Calculated properties

K2NiBr4 (I4/mmm) by DFT (LDA) (remark: doubtful) -> ΔH$_{f}$ -1.38 eV atom⁻¹